DFT results

According to PET-OMat-S (machine-learned potential), tetragonal CoFe4Mn4 [#139] has a volume of the conventional unit cell of 202.4 Å³ and a number of atoms in the cell of 18.